Compound & Symmetry & Functional & Remark & net spin moment [μ_B/atom] \\
\hline
Ba2FeInO6 & Fm-3m, no. 225 & DFT-r2SCAN & not the ground state & 0.31 \\
pyrophanite (MnTiO3) & R-3 & r2SCAN+U & - & 0.00 \\